Reported measurements

As measured, BaCe(CO3)2F (huanghoite, R-3m, hexagonal axes, Z = 6) is found to have a conventional cell volume of 856.8 Å³.
ZnFe2O4 (spinel, Fd-3m, 56 atoms per cell) was studied experimentally, and its conventional cell volume equals 599.9 Å³.